compound; symmetry; method; unscreened intraband plasma energy [eV]; smallest principal value of unscreened ħω_p [eV]; lowest plasmon energy ħω_pl [eV]; negative of the ratio of the real to the imaginary part of the permittivity at 633 nm; solar absorptance α_s (opaque) [%]; T_lum (film thickness 10 nm) [%]
La3YSn12; P4/mmm; r²SCAN; 6.59; 6.50; 13.53; 0.67; 25; 18